Calculations on SeTe₆Zn₇ (R3̄m, #166) with DFT (PBE) yield a conventional cell volume (hexagonal axes) of 979.7 Å³ and a number of atoms in the cell of 42.
With r²SCAN+rVV10, we obtain for NaTlO2 (R-3m) a conventional cell volume (hexagonal axes, Z = 3) of 158.7 Å³.
Calculations on the potassium thallium sulfide KTl₂S₂ (R3̄m, #166) with r²SCAN+rVV10 yield a conventional cell volume (hexagonal axes, Z = 3) of 405.9 Å³.
With DFT (PBE), we obtain for TaIn intermetallic (Pm3̄m, #221) a conventional cell volume (Z = 1) of 39.40 Å³.